Simulation summary

## KZr10O2N9 (space group R3m)
r²SCAN results
unit cell volume (hexagonal axes, Z = 3): 821.7 Å³

## Sc2Zn3Ga3 (space group Pmmm)
r²SCAN results
unit cell volume: 131.7 Å³
number of atoms in the cell: 8